LDA+SOC gives rocksalt barium telluride a calculated band gap Eg of 1.2 eV. PBE gives aluminum antimonide (AlSb) (F-43m) ((110) biaxial strain, ε = +1.5%) a calculated band gap Eg of 1.0 eV. As measured, unstrained AlSb (zincblende, F-43m) has a band gap of 1.58 eV (300 K).